Calculated properties

At the r2SCAN meta-GGA level, Sr3RhCu (P21/m) shows a 450 nm reflectance of 49 %, a 550 nm reflectance of 51 %, a 633 nm reflectance of 50 % and a 650 nm reflectance of 49 %.
According to r2SCAN meta-GGA, Cu8SrP4 (I4/m) has a 4d-projected local density of states at the Fermi level per eV per strontium atom of 0.16, a 3d-projected local density of states at the Fermi level per eV per copper atom of 0.15 and a 3p-projected local density of states at the Fermi level per eV per phosphorus atom of 0.45.
At the r2SCAN+rVV10 level, a randomly mixed alloy of (Bi0.1Sb0.9)2Te3 (R-3m) shows an average bismuth–tellurium nearest-neighbour (NN) separation of 3.14 Å and an average antimony–tellurium nearest-neighbour (NN) separation of 3.09 Å.
According to r2SCAN meta-GGA, Sc4TaRh5 (P4/mmm) has a shear modulus of elasticity of 45.2 GPa, an E-modulus of 123 GPa, a Poisson ratio (ν) of 0.36, a calculated density of 8.82 g cm⁻³, a bulk modulus B of 149 GPa and a universal anisotropy index A^U of 1.1.
At the r2SCAN meta-GGA level, InAu (Pnma) shows a volume-specific absorption cross-section σ_abs/V of a small sphere in H₂O (400–700 nm) of 8.8 μm²/μm³ and a volume-specific absorption cross-section σ_abs/V of a small sphere in H₂O (700–1350 nm) of 2.2 μm²/μm³.
According to rev-vdW-DF2, TaZrSi (P-62m) has a mean atomic volume of 17.9 Å^3/atom.
At the r2SCAN shifted to the HSE06 gap level, ordered Rb0.4K0.6F (C2/m) shows a refractive index in the long-wavelength limit of 1.41, an electronic part of the relative permittivity (εel) of 1.98, a real part of the complex refractive index at 589 nm of 1.41, a birefringence Δn at long wavelengths of 0.003, a Δn at 589 nm of 0.003 and an Abbe number of 94.
According to r2SCAN meta-GGA, Ni9Mg5P7 (P-6) has a magnetic moment of 0.00 μ_B/atom.
At the r2SCAN meta-GGA level, Ta4GaTe8 (R3m) shows a mean atomic volume of 27.1 Å^3/atom.
At the r2SCAN+rVV10 level, AgTcO4 (001) covered by Mn2Au (001) (remark: this method failed a lab check: work of separation) shows a work of separation W_sep of 3.25 J m⁻².
According to GW (G0W0 from r2SCAN), high-temperature tetragonal NiLa2O4 has a computed direct gap Eg^dir of 2.36 eV, a computed electronic band gap Eg with SOC included of 2.01 eV, a VBM quasiparticle weight Z of 0.71 and a quasiparticle weight at the conduction band minimum of 0.81. Measurements on it find a band gap of 4.0 eV (K2NiF4 type).
At the r2SCAN meta-GGA level, Na3InP2O8 (C2/m) shows a ν of the strongest IR band of 944 cm-1, an IR intensity of the most intense mode of 2029 km/mol, a total IR intensity of 7636 km/mol and a maximum polar-mode LO frequency ωLO of 1196 cm-1.
At the r2SCAN meta-GGA level, Mg5Pd4In (P4/mmm) shows an imaginary part of the interband dielectric function at 3 eV of 7.6 and an imaginary part of the interband dielectric function at 5 eV of 3.7.
At the DD-RSH-CAM level, Cd2MgS3 (Cmc2_1) shows a computed DD-RSH-CAM band gap of 3.68 eV.
According to r2SCAN meta-GGA, InRhRuSc (F-43m) has a wavelength of the reflectance dip of 490 nm and a reflectivity at the dip wavelength of 38 %.
At the r2SCAN meta-GGA level, C49 ZrSi2 (evaluated at temperature T = 300 K) (remark: metallic, and in good metals electrons carry most of the heat; the lattice part leaves out scattering by electrons, so may be too high) shows an electronic thermal conductivity from the Wiedemann–Franz law at 300 K of 43 W m⁻¹ K⁻¹, a lattice thermal conductivity (κl) along [100] of 25 W m⁻¹ K⁻¹, a lattice thermal conductivity along [010] of 13 W m⁻¹ K⁻¹ and a phonon thermal conductivity parallel to c of 30 W m⁻¹ K⁻¹. When it is measured, the thermal conductivity is 15.6 W/(m K) (293 K).
According to r2SCAN meta-GGA, Ir3Rh3V2 (Pm) has a 3d-projected local density of states at the Fermi level per eV per vanadium atom of 0.34, a 4d-projected local density of states at the Fermi level per eV per rhodium atom of 0.40 and a 5d-projected local density of states at the Fermi level per eV per iridium atom of 0.40.
At the r2SCAN meta-GGA level, IrPaCsO6 (Imma) shows an n-type DOS effective mass of 1.4 m_e, a NC (300 K) of 4.2e+19 per cm³, an energy difference from the first conduction band to the next with the same spin of 0.38 eV, a mh* of 2.1 m_e, a valence band DOS mass of 5.0 m_e and a hole effective density of states (Nv) at 300 K of 2.8e+20 per cm³.
According to DFT (PBEsol), the Ag_Rh defect in Pt6RhMn (I4/mmm) (sublattice concentration 1/4) (remark: doubtful: the smearing may have much effect on the result) has a spin polarization ratio near the Fermi energy of -0.49 % and a net magnetic moment of the simulation cell (spin only) of 1.045 μ_B.
According to HSE06 + SOC, free carriers (electrons) in GaInCu2Se4 (I-42m) has a largest ratio of power factor to scattering time at 300 K with a thermopower of at least 100 μV/K in magnitude of 1.2 ×10¹⁰ W/(m K² s), a largest ratio of power factor to scattering time at 600 K with a thermopower of at least 100 μV/K in magnitude of 3.3 ×10¹⁰ W/(m K² s) and a largest ratio of power factor to scattering time at 900 K with a thermopower of at least 100 μV/K in magnitude of 9.9 ×10¹⁰ W/(m K² s).
At the r2SCAN meta-GGA level, GaZn2PdCa (Imm2) shows a CIELAB lightness L* of 89, an a* of -4, a CIE b* of 7 and a CIELAB chroma C* of 8.
According to r2SCAN meta-GGA, YbPd2Si (Pnma) has an imaginary part of the interband dielectric function at 3 eV of 11 and an imaginary part of the interband dielectric function at 5 eV of 5.6.
According to r2SCAN meta-GGA, La3Mg7Ir4 (C2/m) has an imaginary part of the interband dielectric function at 0.5 eV of 84, an imaginary part of the interband dielectric function at 0.75 eV of 55, an imaginary part of the interband dielectric function at 1 eV of 40, an imaginary part of the interband dielectric function at 1.25 eV of 29, an imaginary part of the interband dielectric function at 1.5 eV of 25 and an imaginary part of the interband dielectric function at 2 eV of 20.
At the PBEsol+DMFT level, Cr3Si-type Nb3Si ((111) in-plane biaxial strain of -2.4%) shows a maximum long-time d-shell magnetic moment in the paramagnetic phase of 0.127 μ_B, a max. instantaneous d moment of 1.724 μ_B and a quasiparticle mass renormalisation of 1.106.
According to r2SCAN meta-GGA, Pd6LaP4 (P-6m2) has a Vzz(La) of -6.58 ×10²¹ V/m², an EFG asymmetry (La) of 0.00, a magnitude of the La quadrupole coupling constant of 32.8 MHz and a position of the highest-frequency peak in the lanthanum NQR spectrum of 7.02 MHz.
According to HSE06 hybrid DFT, Yb4Pb3O12 (P-1) has a computed E_gap of 2.51 eV.
At the r2SCAN+rVV10 level, PuNp3K4Se8 (R-3m) shows a m(Np) of 3.74 μ_B and a m(Pu) of 4.89 μ_B.
At the r2SCAN meta-GGA level, Pt3Nd7 (P6_3mc) shows a formation enthalpy of -0.81 eV atom⁻¹.
According to r2SCAN+rVV10, a neutral V vacancy in V2O5 (Pnma) (site 4c at 0.07 0.25 0.11, V-rich) has an E_form of 11.25 eV.
At the r2SCAN+U level, Sn3MnCu2O8 (R-3m) shows a computed E_gap of 0.00 eV.
According to r2SCAN meta-GGA, MgKBO3 (P2_13) has a per-axis rms displacement of K atoms from equilibrium at 298 K of 0.119 Å, a per-axis rms displacement of Mg atoms from equilibrium at 298 K of 0.091 Å, a per-axis rms displacement of B atoms from equilibrium at 298 K of 0.091 Å and a per-axis rms displacement of O atoms from equilibrium at 298 K of 0.104 Å.
According to r2SCAN + SOC, holes in VCuK2S4 (Fddd) (remark: The undoped crystal's own electrons and holes change the coefficient by 10 μV/K or more up to 10¹⁸ per cm³ at 900 K, and the second set's often at heavier doping and lower temperature too. Those values hang on the gap, and on giving electrons and holes the same relaxation time. r2SCAN usually makes a gap too narrow. HSE06 gives these bands a gap of 2.29 eV) has a (S²σ/τ)_max at T = 300 K of 15 ×10¹⁰ W/(m K² s), a (S²σ/τ)_max at T = 600 K of 30 ×10¹⁰ W/(m K² s) and a (S²σ/τ)_max at T = 900 K of 40 ×10¹⁰ W/(m K² s).